PtSSe on MoSTe; HSE06 with r2SCAN's spin-orbit shift; computed band gap E_g of MoSTe: 1.490 eV; computed band gap E_g of PtSSe: 2.111 eV
monolayer WTeSe stacked on monolayer PtTeSe; HSE06 with r2SCAN's spin-orbit shift; computed band gap E_g of PtTeSe: 1.13 eV; computed band gap E_g of WTeSe: 1.49 eV
monolayer In2Se3-oct stacked on monolayer MoTe2; HSE06 with r2SCAN's spin-orbit shift (remark: unreliable, as it has next to no gap); computed band gap E_g of MoTe2: 1.37 eV; computed band gap E_g of In2Se3-oct: 1.50 eV